Task: estimate the r²SCAN result for Ga₂(HPO₃)₃ (P6₃/m).
Answer: quadrupole coupling size (H) 0.124 MHz, highest NQR line (H) 0.093 MHz, field gradient Vzz (P) -2.99 ×10²¹ V/m² and field gradient's asymmetry (P) 0.43

Task: estimate the r²SCAN result for La₅Al₂Ge₂ (Cmce).
Answer: quadrupole coupling size (Ge) 18.4 MHz and highest NQR line (Ge) 3.05 MHz